Crystal; Space group; Theory; Remark; Result
Eu2ScSbO6; #225; r2SCAN shifted to the HSE06 gap; -; "absorption threshold for vertical transitions at α = 10 μm⁻¹ 3.61 eV; optical absorption coefficient for vertical transitions at a wavelength of 589 nm 0.00 per μm; ideal solar cell efficiency for a 0.5 μm thick absorber with direct absorption only 2.5 %"
PdCu4Ga4; #139; DFT (r2SCAN); -; ΔHf -0.13 eV/atom
Aurivillius-phase SrBi2Nb2O9; #36; r2SCAN+rVV10; the highest polar mode's; TO phonon frequency at Γ 894 1/cm
monoclinic CoGe(001) on top of hexagonal Tb(10-10); -; r2SCAN+rVV10; -; "work per unit area to separate the interface into two free surfaces 3.95 J/m^2; shortest distance across the interface 2.61 angstrom; Φ(CoGe) − Φ(Tb) 0.401 eV"